Calculated properties

r2SCAN run on ThGeO4 (I41/amd) finished: vib. free energy (50 K) = 66 meV/atom, vib. free energy (100 K) = 64 meV/atom, vib. free energy (200 K) = 54 meV/atom, vib. free energy (298 K) = 37 meV/atom, vib. free energy (600 K) = -54 meV/atom, vib. free energy (1000 K) = -229 meV/atom
r²SCAN+rVV10 run on hydrogen sulfide (H2S) (Pbcm, #57) finished: vib. free energy (50 K) = 156 meV/atom, vib. free energy (100 K) = 154 meV/atom, vib. free energy (200 K) = 141 meV/atom, vib. free energy (298 K) = 123 meV/atom, vib. free energy (600 K) = 38 meV/atom, vib. free energy (1000 K) = -119 meV/atom
r²SCAN+U run on ScIn2VO6 (R3, #146) finished: vib. free energy (50 K) = 63 meV/atom, vib. free energy (100 K) = 62 meV/atom, vib. free energy (200 K) = 54 meV/atom, vib. free energy (298 K) = 38 meV/atom, vib. free energy (600 K) = -47 meV/atom, vib. free energy (1000 K) = -217 meV/atom
r²SCAN+rVV10 run on Nb3Te4 (P6_3/m, #176) finished: vib. free energy (50 K) = 27 meV/atom, vib. free energy (100 K) = 22 meV/atom, vib. free energy (200 K) = 1 meV/atom, vib. free energy (298 K) = -32 meV/atom, vib. free energy (600 K) = -175 meV/atom, vib. free energy (1000 K) = -425 meV/atom
r2SCAN run on Mg5CdO6 (C2/m) finished: vib. free energy (50 K) = 66 meV/atom, vib. free energy (100 K) = 66 meV/atom, vib. free energy (200 K) = 60 meV/atom, vib. free energy (298 K) = 46 meV/atom, vib. free energy (600 K) = -31 meV/atom, vib. free energy (1000 K) = -189 meV/atom
r²SCAN+rVV10 run on C12H8MnN10 (P-1, #2) finished: vib. free energy (50 K) = 178 meV/atom, vib. free energy (100 K) = 176 meV/atom, vib. free energy (200 K) = 167 meV/atom, vib. free energy (298 K) = 155 meV/atom, vib. free energy (600 K) = 93 meV/atom, vib. free energy (1000 K) = -28 meV/atom
r2SCAN run on ZnBeO2 (I-42d) finished: vib. free energy (50 K) = 86 meV/atom, vib. free energy (100 K) = 85 meV/atom, vib. free energy (200 K) = 80 meV/atom, vib. free energy (298 K) = 68 meV/atom, vib. free energy (600 K) = 1 meV/atom, vib. free energy (1000 K) = -140 meV/atom
r2SCAN run on Hf4CN3 (Pm-3m, #221) finished: vib. free energy (50 K) = 61 meV/atom, vib. free energy (100 K) = 59 meV/atom, vib. free energy (200 K) = 48 meV/atom, vib. free energy (298 K) = 30 meV/atom, vib. free energy (600 K) = -65 meV/atom, vib. free energy (1000 K) = -246 meV/atom
r2SCAN run on La2(CN2)3 (C2/m) finished: vib. free energy (50 K) = 103 meV/atom, vib. free energy (100 K) = 101 meV/atom, vib. free energy (200 K) = 91 meV/atom, vib. free energy (298 K) = 75 meV/atom, vib. free energy (600 K) = -9 meV/atom, vib. free energy (1000 K) = -169 meV/atom
r2SCAN run on Ca3IrN3 (Cmcm, #63) finished: vib. free energy (50 K) = 55 meV/atom, vib. free energy (100 K) = 53 meV/atom, vib. free energy (200 K) = 42 meV/atom, vib. free energy (298 K) = 22 meV/atom, vib. free energy (600 K) = -77 meV/atom, vib. free energy (1000 K) = -264 meV/atom
r²SCAN+rVV10 run on NaOH·H2O (Pbca, #61) finished: vib. free energy (50 K) = 182 meV/atom, vib. free energy (100 K) = 180 meV/atom, vib. free energy (200 K) = 173 meV/atom, vib. free energy (298 K) = 160 meV/atom, vib. free energy (600 K) = 97 meV/atom, vib. free energy (1000 K) = -30 meV/atom
r²SCAN+U run on Ba2NiO4 (I4/mmm, #139) finished: vib. free energy (50 K) = 45 meV/atom, vib. free energy (100 K) = 43 meV/atom, vib. free energy (200 K) = 30 meV/atom, vib. free energy (298 K) = 8 meV/atom, vib. free energy (600 K) = -101 meV/atom, vib. free energy (1000 K) = -303 meV/atom
r2SCAN run on Ca2BiZnO5 (Cmc2_1, #36) finished: vib. free energy (50 K) = 50 meV/atom, vib. free energy (100 K) = 48 meV/atom, vib. free energy (200 K) = 37 meV/atom, vib. free energy (298 K) = 16 meV/atom, vib. free energy (600 K) = -86 meV/atom, vib. free energy (1000 K) = -280 meV/atom
r2SCAN run on delafossite CuRhO2 (R-3m) finished: vib. free energy (50 K) = 69 meV/atom, vib. free energy (100 K) = 67 meV/atom, vib. free energy (200 K) = 57 meV/atom, vib. free energy (298 K) = 40 meV/atom, vib. free energy (600 K) = -46 meV/atom, vib. free energy (1000 K) = -216 meV/atom
r²SCAN+rVV10 run on MgSb4Te7 (P-3m1) finished: vib. free energy (50 K) = 17 meV/atom, vib. free energy (100 K) = 9 meV/atom, vib. free energy (200 K) = -22 meV/atom, vib. free energy (298 K) = -65 meV/atom, vib. free energy (600 K) = -240 meV/atom, vib. free energy (1000 K) = -533 meV/atom
r2SCAN run on Ga2Al3O8 (C2/m, #12) finished: vib. free energy (50 K) = 80 meV/atom, vib. free energy (100 K) = 80 meV/atom, vib. free energy (200 K) = 74 meV/atom, vib. free energy (298 K) = 63 meV/atom, vib. free energy (600 K) = -6 meV/atom, vib. free energy (1000 K) = -150 meV/atom